Computed values

Task: estimate the SevenNet-0 (machine-learned potential) result for SrO2 in I4/mmm.
Answer: cell volume (Z = 2) 87.04 Å³

Q: What does HSE give for PtN2 in Pa-3?
A: The volume of the unit cell is 109.4 Å³, the number of atoms in the cell is 12 and the volume per atom is 9.119 Å³.

Q: What does r²SCAN+U give for delafossite AlCuO2 in R-3m?
A: The unit cell volume (hexagonal axes) is 119.2 Å³, the number of atoms in the cell is 12 and the volume per atom is 9.930 Å³.

Q: What does GGA-PBEsol give for Ba4Si5Ge3 in C2?
A: The cell volume V is 619.2 Å³ and the number of atoms in the cell is 24.

Task: estimate the TM result for AlZn3 in I4/mmm.
Answer: unit cell volume 116.0 Å³ and number of formula units Z 2

Task: estimate the r²SCAN result for AlRh3Fe2 in P-3m1.
Answer: unit-cell volume 80.10 Å³ and number of formula units Z 1

Task: estimate the r²SCAN result for TmKCs2F6 in Fm-3m.
Answer: volume of the unit cell (40 atoms) 820.4 Å³ and volume per atom 20.51 Å³

Task: estimate the r²SCAN+rVV10 result for Tl2IBr in R-3m.
Answer: unit cell volume (hexagonal axes) 465.8 Å³ and number of formula units Z 3

Q: What does GGA-PBEsol give for spinel In2CdO4 in Fd-3m?
A: The conventional cell volume (Z = 8) is 780.9 Å³.

Q: What does HSE06+D3 give for BiSeBr in P21/m?
A: The unit cell volume (Z = 2) is 200.0 Å³.

Q: What does r²SCAN give for SnSiGe2 in Pmm2?
A: The volume of the conventional unit cell (4 atoms) is 99.80 Å³.

Q: What does r²SCAN give for VRh in P4/mmm?
A: The unit cell volume (Z = 1) is 26.80 Å³.